Crystal & Space group & Method & Result \\
\hline
cubic Ir3Al & Pm-3m & MACE-MPA-0 (machine-learned potential) & unit-cell volume (Z = 1) 57.78 Å³; volume per atom 14.45 Å³ \\
orthorhombic Ta2O3Cl3 & Amm2 & HSE & unit-cell volume 1777 Å³; number of formula units Z 8; volume per atom 27.76 Å³ \\
tetragonal HfTiRuN3 & I4mm & r²SCAN & unit-cell volume (Z = 2) 125.8 Å³ \\
trigonal La5YO9 & P31m & SevenNet-0 (machine-learned potential) & unit-cell volume (15 atoms) 242.7 Å³ \\
orthorhombic Mg2Ag4Zn5 & Fmmm & r²SCAN & unit-cell volume (Z = 4) 790.7 Å³; volume per atom 17.97 Å³ \\
wurtzite ZnS & P63mc & GGA-PBEsol & unit-cell volume (4 atoms) 76.99 Å³ \\
tetragonal Ca2BeN2 & I4/mmm & r²SCAN & unit-cell volume 144.5 Å³; number of formula units Z 2 \\
rhombohedral antimony arsenide (SbAs) & R3m & GGA-PBEsol & unit-cell volume (hexagonal axes) 150.1 Å³; number of formula units Z 3; volume per atom 25.01 Å³ \\
Na3AlAs2 & Ibam & r2SCAN+D3(BJ)-ATM & unit-cell volume 560.9 Å³; number of formula units Z 4 \\
SiGeO4 & I-4m2 & r²SCAN & unit-cell volume 113.2 Å³; number of atoms in the cell 12 \\
FeMn2Co3Pt4 & Amm2 & r²SCAN & unit-cell volume 273.2 Å³; number of atoms in the cell 20; volume per atom 13.66 Å³ \\
BaSrH2Se & Cmcm & r²SCAN & unit-cell volume (Z = 4) 476.4 Å³; volume per atom 23.82 Å³ \\
Li2LaBiSeS3 & Pm & GGA-PBEsol & unit-cell volume 177.6 Å³; number of formula units Z 1; volume per atom 22.20 Å³ \\
Nb5CuAl4 & P4/mmm & GGA-PBEsol & unit-cell volume 160.0 Å³; number of formula units Z 1; volume per atom 16.00 Å³ \\
BaAl4 & I4/mmm & r²SCAN & unit-cell volume (10 atoms) 236.5 Å³ \\
monoclinic SnTiO3 & P2_1/m & r²SCAN & unit-cell volume (10 atoms) 144.7 Å³ \\